Task: estimate the r2SCAN+U result for GdMnGe2O7 (Cmme).
Answer: phonon contribution to the Helmholtz free energy (T = 50 K) 73 meV/atom, phonon contribution to the Helmholtz free energy (T = 100 K) 71 meV/atom, phonon contribution to the Helmholtz free energy (T = 200 K) 63 meV/atom, phonon contribution to the Helmholtz free energy (T = 298 K) 48 meV/atom, phonon contribution to the Helmholtz free energy (T = 600 K) -33 meV/atom and phonon contribution to the Helmholtz free energy (T = 1000 K) -194 meV/atom

Q: What does r2SCAN+rVV10 give for C14H20O6 (P-1)?
A: The electron DOS mass mde is 13 m₀, the effective conduction band density of states (300 K) is 1.2e+21 cm^-3, the energy of the next conduction band above the lowest one is 0.35 eV, the effective mass of a hole (m*h) is 4.2 m₀, the hole DOS effective mass is 5.2 m₀ and the NV (300 K) is 3e+20 cm^-3.